Simulation summary

barium hafnium oxide Ba2Hf3O8 (C2/m, No. 12) by DFT-r2SCAN → shear modulus 42.3 GPa, Young's modulus 113 GPa, Poisson ratio 0.33, density 7.31 g/cm³, hydrostatic bulk modulus 109 GPa, universal anisotropy index 1.1
nickel palladium germanide NiPdGe2 (P21/m, No. 11) by DFT-r2SCAN → shear modulus 56 GPa, Young's modulus 149 GPa
intermetallic Co2NiGa3 (P4/mmm, No. 123) by DFT-r2SCAN → shear modulus 77.6 GPa, Young's modulus 203 GPa, Poisson ratio 0.31, density 9.05 g/cm³, hydrostatic bulk modulus 178 GPa, universal anisotropy index 1.0
barium lanthanum platinum oxide BaLa2PtO5 (P4/mbm, No. 127) by DFT-r2SCAN → shear modulus 50 GPa, Young's modulus 133 GPa